strontium platinum lithium antimonide (Sr2Pt3LiSb4) (space group P-4m2) / PET-OMAD-S (machine-learned potential) / formation energy -0.79 eV atom⁻¹
Al3 Ca1 Ge2 La2 Pt1 (space group Amm2) / rev-vdW-DF2 / formation energy -0.80 eV atom⁻¹
Mo3 N4 P1 (space group P6_3/mcm) / r²SCAN+rVV10 / formation energy -0.34 eV atom⁻¹
hexagonal Mn3Sn (space group P6_3/mmc) / LDA (remark: doubtful: it includes the strain energy of another functional's geometry) / formation energy 0.43 eV atom⁻¹
Ti-Ru-Fe compound Ti5RuFe4 (space group P4/mmm) / PBEsol / formation energy -0.52 eV atom⁻¹
Be1 O4 Rb2 Si1 (space group Fddd) / r2SCAN / formation energy -2.58 eV atom⁻¹
hafnium nickel silicide (HfNiSi2) (space group Pmn2_1) / r2SCAN / formation energy -0.57 eV atom⁻¹
Sr-Pd-Bi compound Sr2Pd3Bi (space group R-3m) / r2SCAN / formation energy -0.65 eV atom⁻¹
CoNi5Al6 (space group Cmmm) / r2SCAN / formation energy -0.65 eV atom⁻¹
Ge1 Mg1 N1 Sr2 (space group P4/mmm) / r2SCAN / formation energy -0.64 eV atom⁻¹
Ti-Rh compound TiRh3 (space group P6_3/mmc) / TM (remark: doubtful: it includes the strain energy of another functional's geometry) / formation energy -0.60 eV atom⁻¹
As4 Be2 Ge1 Si1 (space group Ama2) / r2SCAN / formation energy -0.24 eV atom⁻¹
Er-Cu-Pb compound ErCuPb (space group P6_3mc) / PBEsol / formation energy -0.40 eV atom⁻¹
thorium technetium bromide (ThTcBr) (space group R-3m) / r²SCAN+rVV10 / formation energy -0.95 eV atom⁻¹
sodium strontium ruthenium oxide (NaSrRu2O8) (space group I-4) / r2SCAN / formation energy -1.48 eV atom⁻¹
L12 VCo3 / r2SCAN / formation energy -0.04 eV atom⁻¹